Simulation summary

formula, space group, method, result
Rb2NaTa3S9, P-3m1, SevenNet-0 (machine-learned potential), unit cell volume 341.1 Å³; number of atoms in the cell 15
w-BN, P6_3mc, MACE-MPA-0+D3(BJ) (machine-learned potential), conventional cell volume (Z = 2) 23.08 Å³
Si3As2Se3, R-3m, r²SCAN+rVV10, unit cell volume (hexagonal axes) 510.2 Å³; number of formula units Z 3
Zn2Cd2STe3, Cmm2, DFT (r2SCAN), volume of the conventional unit cell 467.6 Å³; number of formula units Z 2; volume per atom 29.23 Å³
Cu2MgSiTe4, I-42m, SCAN, unit cell volume (16 atoms) 437.9 Å³; volume per atom 27.37 Å³
L12 Fe3Ga, Pm-3m, DFT (r2SCAN), volume of the unit cell (Z = 1) 48.28 Å³
ordered In0.5Ga0.5P, P4/mmm, hybrid DFT (HSE06), volume of the conventional unit cell 75.29 Å³; number of atoms in the cell 4
PbMg7S6Se2, P3m1, r²SCANh, unit cell volume 394.9 Å³; number of atoms in the cell 16; volume per atom 24.68 Å³
SrMgHgN2, I4mm, DFT (r2SCAN), volume of the conventional unit cell 173.7 Å³; number of atoms in the cell 10; volume per atom 17.37 Å³
rock-salt VN, Fm-3m, PET-OMAD-S (machine-learned potential), volume of the unit cell (8 atoms) 67.46 Å³; volume per atom 8.433 Å³
CsMg3ZnBiAs2, Pmm2, DFT (PBEsol), unit cell volume (Z = 1) 220.8 Å³; volume per atom 27.59 Å³
YZn2AlSi, Imm2, DFT (PBEsol), unit cell volume (10 atoms) 171.9 Å³; volume per atom 17.19 Å³